Computed values

CoFr₂Se₂ [Ibam, #72] | r2SCAN+rVV10 | E_hull: 0.0 meV atom⁻¹ | mass density: 6.16 g cm⁻³ | formation enthalpy with spin-orbit coupling: -0.962 eV per atom
Hg2CdTe3 [Cc], (001) surface, ending in Hg2Cd over 3 Te and, on the other side, ending in 3 Te over Hg2Cd | r2SCAN+rVV10 | mean specific surface energy: 0.58 J m-2 | mean tensile surface stress averaged over in-plane directions: 0.8 N/m
Bi₂O₂Se (103)/Si (110) heterojunction, fit 2 | r2SCAN+rVV10 with HSE06 band edges | ΔEv (film relative to the substrate): -0.114 eV | ΔEc (film relative to the substrate): -0.281 eV
ScSiTe3 [P-31m], at 600 K | r2SCAN+rVV10 | median speed of heat-carrying phonons along the lowest-κ direction: 1.1 km s⁻¹ | median heat-carrier lifetime in the least thermally conductive direction: 21 ps